When orthorhombic Ca$_2$AuGe$_3$ (calcium gold germanide) (Fmmm) is calculated with r2SCAN, the cell volume is 1085 Å³, the number of atoms in the cell is 48 and the volume per atom is 22.60 Å³.

We ran rVV10 on monoclinic HgTeSeS (C2/m) and found that its cell volume (Z = 4) is 439.1 Å³ and its volume per atom is 27.45 Å³.

We ran PBE on monoclinic ZrSi$_3$O$_8$ (C2) and found that its cell volume is 403.0 Å³ and its number of atoms in the cell is 24.

We ran r²SCAN+D3(BJ) on simple cubic Bi (Pm-3m) and found that its cell volume (1 atom) is 33.67 Å³ and its volume per atom is 33.67 Å³.

We ran PBE on Zr2SnSiO8 (I-4m2) and found that its cell volume is 298.0 Å³, its number of atoms in the cell is 24 and its volume per atom is 12.42 Å³.

When orthorhombic CoPt$_2$Si$_6$ (cobalt platinum silicide) (Immm) is calculated with PET-OMat-S (machine-learned potential), the cell volume (18 atoms) is 270.9 Å³.

We ran r2SCAN on tetragonal intermetallic Sr$_2$CuAu$_4$Ga$_3$ (P-4m2) and found that its cell volume (Z = 1) is 210.8 Å³.

We ran r2SCAN on cubic RePt$_6$Ge (rhenium platinum germanide) (Fm-3m) and found that its cell volume is 487.0 Å³, its number of formula units Z is 4 and its volume per atom is 15.22 Å³.

When tetragonal Ba$_2$IrO$_4$ (barium iridium oxide) (I4/mmm) is calculated with r2SCAN, the cell volume is 214.8 Å³ and the number of formula units Z is 2.

When tetragonal LaIr$_2$Si$_2$ (lanthanum iridium silicide) (P4/nmm) is calculated with r2SCAN, the cell volume is 176.0 Å³ and the number of formula units Z is 2.

When Li3TaO4 (I-43m) is calculated with r2SCAN, the cell volume is 593.7 Å³ and the number of atoms in the cell is 64.

When orthorhombic Zn$_4$SSe$_2$Te (Amm2) is calculated with PET-OMAD-S (machine-learned potential), the cell volume is 366.8 Å³, the number of formula units Z is 2 and the volume per atom is 22.92 Å³.

When orthorhombic Y$_3$TaO$_7$ (yttrium tantalum oxide) (Cmcm) is calculated with r2SCAN, the cell volume (44 atoms) is 581.0 Å³.

We ran PBEsol on cubic Yb$_4$AgPt$_3$Sb$_4$ (ytterbium silver platinum antimonide) (P-43m) and found that its cell volume (Z = 1) is 281.8 Å³.

When Cs2CoVCl6 (Pmma) is calculated with r2SCAN, the cell volume is 550.4 Å³ and the number of atoms in the cell is 20.

When triclinic SnHgZn$_2$Te$_2$Se$_2$ (P1) is calculated with MACE-MPA-0 (machine-learned potential), the cell volume (Z = 1) is 246.5 Å³.

We ran r2SCAN on CaMnFeSi2 (I-4m2) and found that its cell volume is 158.1 Å³ and its number of atoms in the cell is 10.

We ran MACE-MPA-0 (machine-learned potential) on tetragonal intermetallic ScTiCu$_4$Ga$_2$ (P4/mmm) and found that its cell volume (8 atoms) is 116.4 Å³.

We ran HSE06 on orthorhombic intermetallic TaNb$_2$Au$_6$Pb$_3$ (Cmmm) and found that its cell volume is 486.6 Å³ and its number of formula units Z is 2.

When trigonal intermetallic CdIr$_2$Sn$_2$ (P-3m1) is calculated with PBEsol, the cell volume (5 atoms) is 95.68 Å³ and the volume per atom is 19.14 Å³.

When tetragonal PaTa$_2$B$_3$O$_{12}$ (I4$_1$/amd) is calculated with r2SCAN, the cell volume is 689.8 Å³, the number of formula units Z is 4 and the volume per atom is 9.580 Å³.

We ran PBEsol on tetragonal SrNi$_2$As$_2$ (strontium nickel arsenide) (P4/nmm) and found that its cell volume (10 atoms) is 168.0 Å³.

We ran r²SCAN+D3(BJ) on monoclinic Hf$_3$PtS$_8$ (hafnium platinum sulfide) (P2/m) and found that its cell volume (Z = 1) is 259.2 Å³.

We ran r2SCAN on AgAlF5 (C2/c) and found that its cell volume (Z = 4) is 359.5 Å³.

When L11 AgSbTe$_2$ is calculated with MACE-MPA-0 (machine-learned potential), the cell volume (hexagonal axes) is 346.9 Å³ and the number of formula units Z is 3.

When rhombohedral ordered BaS$_{0.5}$Se$_{0.5}$ (R-3m) is calculated with PET-OMat-S (machine-learned potential), the cell volume (hexagonal axes) is 425.6 Å³ and the number of atoms in the cell is 12.

When wurtzite-derived Mg$_2$PN$_3$ is calculated with r2SCAN, the cell volume is 257.2 Å³ and the number of formula units Z is 4.

We ran r²SCAN+SOC on cubic intermetallic TiMoNbIr (F-43m) and found that its cell volume (16 atoms) is 250.8 Å³.

When monoclinic Au$_2$CdSiSe$_2$Te$_2$ (C2) is calculated with SevenNet-0+D3(BJ) (machine-learned potential), the cell volume (16 atoms) is 414.5 Å³.

When CaCuH3 (Pm-3m) is calculated with r2SCAN, the cell volume is 46.40 Å³ and the number of atoms in the cell is 5.

When B2 CoGa (Pm-3m) is calculated with LAK, the cell volume (Z = 1) is 24.00 Å³.

We ran PET-OMAD-S (machine-learned potential) on PtSn4-type IrSn$_4$ and found that its cell volume is 454.0 Å³, its number of formula units Z is 4 and its volume per atom is 22.70 Å³.